| crystal | symmetry | method | result |
|---|---|---|---|
| orthorhombic Hf₂GeNbO₈ | Pmm2 | PET-OMat-S (machine-learned potential) | volume of the conventional unit cell (12 atoms) 134.2 Å³ |
| hexagonal Cd₃KCs₂ | P6₃/mmc | r2SCAN | volume of the unit cell 552.5 Å³; number of formula units Z 2; volume per atom 46.04 Å³ |
| orthorhombic Ru₂LaNaO₆ | Amm2 | MACE-MPA-0 (machine-learned potential) | conventional cell volume 241.2 Å³; number of atoms in the cell 20 |
| rhombohedral V₂NbS₃ | R32 | TM | volume of the conventional unit cell (hexagonal axes, Z = 3) 249.9 Å³ |
| orthorhombic Co₃B | Pnma | PBEsol | volume of the conventional unit cell 144.0 Å³; number of atoms in the cell 16 |
| tetragonal Zn₆AgNiRh₄ | I4/mmm | r2SCAN | cell volume V (Z = 2) 322.0 Å³; volume per atom 13.42 Å³ |
| tetragonal ScCa₂O₃F | P4/nmm | HSE06 | volume of the unit cell (14 atoms) 194.4 Å³ |
| monoclinic HfSe₂IBr | C2 | r2SCAN+D3(BJ)-ATM | volume of the unit cell 609.7 Å³; number of atoms in the cell 20; volume per atom 30.49 Å³ |